We ran r²SCAN+D3(BJ) on N (P63/mmc) (remark: doubtful: two programs disagree under rev-vdW-DF2) and found that its volume per atom is 20.1 Å³/atom.

When Rb2PuTa2O7 (I4/mmm) is calculated with r²SCAN, the E_form is -2.90 eV atom⁻¹.

When Ba7Ga2Bi (Cmc21) is calculated with r²SCAN+rVV10 (remark: the magnetic order is undecided), the maximum local moment m_max is 0.21 μB, the saturation magnetic polarisation Js is 0.00 T, the absolute spin polarisation at the Fermi level is 0.00 % and the E(lowest non-FM order) − E(FM) is 0.0 meV per magnetic atom.

When TiPt2SSe5 (P3m1, trigonal) is calculated with GFN1-xTB (tight binding) (remark: doubtful: it relaxed to a cell whose proportions differ from the given one's by over 8%), the average DOS within approximately ±0.4 eV of the Fermi level is 0.997 states/eV per atom.

When Ba2PuHfO6 (R-3, rhombohedral) is calculated with r²SCAN, the convex hull distance ΔE_hull is 23 meV/atom, the energy of cohesion is 6.55 eV atom⁻¹, the mass density is 8.42 g/cm3 and the E_form (SOC) is -3.497 eV atom⁻¹.

When TlAgZn2O4 (R-3m, rhombohedral) is calculated with r²SCAN, the magnetization M is 0.00 μB/atom.

When AlSiO3 (P-31m, trigonal) is calculated with harmonic phonons in HSE06 (as a correction to r²SCAN's), the average phonon frequency (HSE06) is 521 cm-1, the ZPE (HSE06) is 97.0 meV/atom, the lowest phonon frequency at cell-doubling wavevectors (HSE06, negative if imaginary) is 87 cm-1, the highest HSE06 phonon frequency is 1000 cm-1, the HSE06 rms displacement of O along one axis at 0 K is 0.0491 Å and the HSE06-calculated mean force constant of the oxygen sublattice is 326 N/m.

We ran r²SCAN+U on MoO(PO4) (Cc, monoclinic) (T/K = 300) and found that its phononic part of the thermal conductivity for heat flow along the crystallographic a axis is 7.3 W m⁻¹ K⁻¹, its b-axis lattice thermal conductivity is 3.4 W m⁻¹ K⁻¹ and its lattice thermal conductivity along the c axis is 6.4 W m⁻¹ K⁻¹.

We ran HSE on Mg on Si's site next to a vacancy of Si in 4H-SiC (P63mc) (remark: Mg_Si–v_Si(0) can rearrange into a lower defect; Mg_Si–v_Si can rearrange into a lower defect) and found that its donor level (+/0) above Ev is 0.33 eV and its donor level (+/0) below Ec is 2.81 eV.

When a neutral gallium vacancy (VGa) in Ba3Ga2 (P4/mbm, tetragonal) (40-atom simulation cell) is calculated with GGA-PBEsol, the average DOS within approximately ±0.4 eV of the Fermi level is 1.204 states/eV per atom.

We ran r²SCAN shifted to the HSE06 gap on RbC3O3N7 (Pca21, orthorhombic) and found that its direct absorption onset at α = 1 μm⁻¹ is 3.45 eV, its calculated absorption threshold measured from the band-gap energy is 0.01 eV, its direct absorption onset at α = 10 μm⁻¹ is 4.77 eV, its 589 nm absorption coefficient due to k-conserving transitions is 0.00 per μm and its ideal PCE at 0.5 μm absorber thickness (direct transitions only) is 1.4 %.

We ran r²SCAN on a (0001)-oriented YNiSn surface (P-62m, hexagonal) (terminated by Y3Ni over Ni2Sn3 and, on the other side, terminated by Ni2Sn3 over Y3Ni) and found that its mean surface energy γ is 1.55 J/m2 and its half the trace of the mean surface stress tensor (tensile positive) is 0.4 N/m.

When ordered Si0.3Ge0.7 (R3m, rhombohedral) (-1% equibiaxial strain in (0001)) is calculated with GGA-PBEsol, the strain energy is 2.569 meV/atom and the mean biaxial stress (tension positive) is -1.913 GPa.

When Ba2AgInO4 (P4/mmm, tetragonal) is calculated with r²SCAN, the electric field gradient Vzz at In is 16.2 ×10²¹ V/m², the EFG asymmetry (In) is 0.00, the magnitude of the In quadrupole coupling constant is 302 MHz and the highest NQR transition frequency for In is 50.4 MHz.

We ran GGA-PBEsol on HfNi2Cu (I4/mmm, tetragonal) and found that its frequency of the lowest Γ-point optical mode (negative values denote imaginary frequencies) is 136.4 cm-1, its 300 K lattice-scattering resistivity in the basal plane is 11.92 μΩ·cm, its phonon-induced electrical resistivity in the c direction at room temperature is 10.62 μΩ·cm, its dimensionless electron–phonon coupling λel-ph is 0.189 and its electronic MFP λe (T = 300 K) is 11.93 nm.

We ran HSE on a sulfur-for-tellurium substitution (STe) (site 3 of 4) in ordered Mg0.2Cd0.8Se0.2Te0.8 (Cm, monoclinic) (sublattice concentration 1/12) (remark: doubtful: it includes the strain energy of another functional's geometry) and found that its substitution energy is -0.60 eV.

When CuIn3Se5 (P1) is calculated with r²SCAN+rVV10 and r²SCAN, the k²_max (thickness-shear mode) is 2.2 %, the thin-film piezo coefficient e31f (max.) is 0.28 C/m² and the maximum thin-film energy harvesting figure of merit is 0.74 GPa.

We ran r²SCAN+rVV10 on a (101)-oriented BiAsS3 surface (Pnma, orthorhombic) (terminated by S over AsS and S) and found that its height of occupied surface states above the valence-band maximum (VBM) is 0.12 eV, its onset of empty surface states below the bulk CB edge is 0.15 eV and its isotropic part of the surface stress tensor (positive for tension) is 0.3 N/m.

We ran r²SCAN on alpha-LiUO2(AsO4) (P-1, triclinic) and found that its arsenic 4p occupation number per atom is 1.1, its centroid of the occupied As 4p PDOS (E_VBM = 0) is -4.50 eV, its oxygen 2p occupation number per atom is 4.7 and its centroid of the occupied O 2p PDOS (E_VBM = 0) is -2.13 eV.

When KRhF5 (Imma) is calculated with r²SCAN, the potassium 3p occupation number per atom is 6.0, the centroid of the occupied K 3p PDOS (E_VBM = 0) is -10.75 eV, the rhodium 4d occupation number per atom is 6.6, the centroid of the occupied Rh 4d PDOS (E_VBM = 0) is -3.19 eV, the fluorine 2p occupation number per atom is 5.5 and the centroid of the occupied F 2p PDOS (E_VBM = 0) is -3.53 eV.

When Pd5Bi2 (C2/m, monoclinic) is calculated with r²SCAN, the worst-axis ρ0λ is 28.6 ×10⁻¹⁶ Ω m².

When Ag3Br2Cl (P3m1, trigonal) is calculated with r²SCAN with spin–orbit coupling, the spin-orbit-induced spin splitting in the valence band is 13 meV, the coefficient α of the SOC-induced valence-band spin splitting is 0.14 eV Å and the CB spin splitting is 0.00 meV.

When CuAuCl4 (C2/c, monoclinic) is calculated with r²SCAN+rVV10 shifted to the HSE06 gap, the calculated absorption threshold measured from the band-gap energy is 0.03 eV, the direct absorption onset at α = 10 μm⁻¹ is 1.59 eV, the 589 nm absorption coefficient due to k-conserving transitions is 48 per μm and the ideal PCE at 0.5 μm absorber thickness (direct transitions only) is 30.7 %.

When (SnO2)0.72(MgO)0.28 glass is calculated with r²SCAN+rVV10 (remark: a learned potential made the glass), the ρ is 5.816 g/cm3, the modulus of elasticity is 131.972 GPa, the average cation coordination is 5.599, the average bond length is 2.060 Å and the ΔE_form is -2.005 eV atom⁻¹.